DFT results

Ga5O7(OH) in P6_3mc, hexagonal, 300 K / DFT (r2SCAN) / lattice thermal conductivity (a) 7.1 W/(m K) / lattice thermal conductivity (b) 7.1 W/(m K) / lattice thermal conductivity (c) 5.8 W/(m K)
hexagonal YGaO3 in P6_3cm, hexagonal, 300 K / DFT (r2SCAN) / lattice thermal conductivity 11 W/(m K) / isotopically pure lattice thermal conductivity 11 W/(m K) / lattice thermal conductivity in 100 nm grains 5.8 W/(m K) / lattice thermal diffusivity 4.3 mm²/s / isochoric heat capacity 2.63 MJ/(m³ K) / heat capacity weighted anharmonic linewidth percent of frequency 2.8